According to r2SCAN+U, NaIn2NpBr6 (R3) has a 4p-projected electron count per Br site in the occupied bands of 5.4 and a DOS-weighted average of E − E_VBM over occupied Br 4p states of -2.46 eV.
According to DFT (r2SCAN), Ti3Fe2Co (P4/mmm) has a formation enthalpy of -0.3 eV/atom.
At the r2SCAN + SOC level, electrons in BaLaAlO4 (P212121) shows a 900 K Seebeck coefficient when doped to 1e+18 carriers per cubic centimeter of -780 μV K⁻¹, a 900 K Seebeck coefficient when doped to 1e+19 carriers per cubic centimeter of -582 μV K⁻¹, a 900 K Seebeck coefficient when doped to 1e+20 carriers per cubic centimeter of -384 μV K⁻¹ and a 900 K Seebeck coefficient when doped to 1e+21 carriers per cubic centimeter of -192 μV K⁻¹.
According to GAM, NiCuGa4 (Fmmm) has a density of electronic states g(E) within roughly 0.4 eV on either side of the Fermi level of 0.428 states/eV per atom.